Simulation summary

* trigonal LaZrPt2Ge2 (P-3m1): DFT (PBEsol) min. optical phonon freq. at Γ (imag. as negative) -59.29 cm⁻¹
* hexagonal BN(0001) covered by orthorhombic BaGeO3(001): r2SCAN+rVV10 with HSE06 band edges VBO (BaGeO3 relative to BN) -0.906 eV, CBO (BaGeO3 relative to BN) -0.918 eV
* Ca2Ge (Pnma), interstitial Ca, in the growth that favours it most: r2SCAN with HSE06 band edges (remark: further charges may be stable) formation energy at the VBM for charge state +2 1.64 eV, formation energy at the VBM for charge state +1 2.35 eV, formation energy at the VBM for charge state 0 3.09 eV
* monoclinic Rb2HPO4·2H2O (P2_1/c): hybrid DFT (HSE06) optical permittivity ε_opt 2.23, refractive index n 1.49, refractive index anisotropy (Δn) 0.014, R (below E_g) 0.039, electronic polarizability 12.0 Å³ per formula unit
* tetragonal TiAu (P4/mmm): DFT (r2SCAN) logarithmic volume derivative of the magnetic moment 0.90, hydrostatic bulk modulus 148 GPa
* cubic La3Co4Sn4 (I-43m): DFT (r2SCAN) La-site V_zz -22.3 ×10²¹ V/m², quadrupole asymmetry parameter for lanthanum 0.00, absolute value of eQV_zz/h at the lanthanum nucleus 111 MHz, highest NQR transition frequency for La 23.8 MHz, Co-site V_zz 2.42 ×10²¹ V/m², quadrupole asymmetry parameter for cobalt 0.96
* tetragonal Sr2Au5Zn2 (P4/mmm): DFT (r2SCAN) plasma energy 5.36 eV, √⟨v_F²⟩ 9.22 ×10⁵ m/s, ρ·λ 16.4 ×10⁻¹⁶ Ω m², lowest Drude plasma frequency 4.64 eV, maximum Drude plasma frequency 5.68 eV, ρλ product along the best axis 14.8 ×10⁻¹⁶ Ω m²
* triclinic C24H24MnN6O8S2 (P-1): r2SCAN+rVV10 modulus of rigidity 11.0 GPa, modulus of elasticity in tension 29.1 GPa, Poisson coefficient 0.32, ρ_calc 1.80 g/cc, hydrostatic bulk modulus 19.7 GPa, universal anisotropic index 7.5
* interface of SiGe (84.375% Ge) with SiGe (65.625% Ge), strained to Ge (001): HSE06 with spin–orbit coupling CBO (Si0.34375Ge0.65625 relative to Si0.15625Ge0.84375) -0.209 eV, VBO (Si0.15625Ge0.84375 relative to Si0.34375Ge0.65625) 0.103 eV, calculated energy gap of Si0.15625Ge0.84375 0.844 eV, calculated energy gap of Si0.34375Ge0.65625 0.737 eV
* La8Mg2P3S6 (R-3m): DFT (PBEsol) modulus of rigidity 45 GPa, modulus of elasticity in tension 114 GPa
* tetragonal CdGa2SnAs4 (I-42m), positive charge carriers (holes): r2SCAN with spin–orbit coupling (remark: The undoped crystal's own electrons and holes change the coefficient by 10 μV/K or more up to 10¹⁹ per cm³ at 600 K and up to 10¹⁹ at 900 K, and the second set's often at heavier doping and lower temperature too. Those values, of which some even have their sign reversed, hang on the gap, and on giving electrons and holes the same relaxation time. r2SCAN usually makes a gap too narrow. HSE06 gives these bands a gap of 0.57 eV) Seebeck coefficient S at T = 600 K and doping concentration 1e+18 cm⁻³ 22 μV K⁻¹, Seebeck coefficient S at T = 600 K and doping concentration 1e+19 cm⁻³ 335 μV K⁻¹, Seebeck coefficient S at T = 600 K and doping concentration 1e+20 cm⁻³ 187 μV K⁻¹, Seebeck coefficient S at T = 600 K and doping concentration 1e+21 cm⁻³ 79 μV K⁻¹
* (100) monoclinic InGa3Al2P6 surface (C2), 11.7 Å film: DFT (PBEsol) surface electron affinity 4.39 eV